Computed values

[DFT-r2SCAN] Pd-Ga-Al compound Pd5GaAl2 in #55: gallium electric field gradient (Vzz) = 5.12 ×10²¹ V/m², gallium electric field gradient (EFG) asymmetry parameter = 0.69, magnitude of e²qQ/h at the Ga site = 21.2 MHz, highest nuclear quadrupole resonance frequency of gallium = 11.4 MHz, aluminum electric field gradient (Vzz) = 1.17 ×10²¹ V/m², aluminum electric field gradient (EFG) asymmetry parameter = 0.05
[r2SCAN+rVV10] Cs2LiYbAt6 in Fm-3m: cesium electric field gradient (Vzz) = 0.02 ×10²¹ V/m², lithium electric field gradient (Vzz) = 0.01 ×10²¹ V/m², astatine electric field gradient (Vzz) = 27.4 ×10²¹ V/m², astatine electric field gradient (EFG) asymmetry parameter = 0.00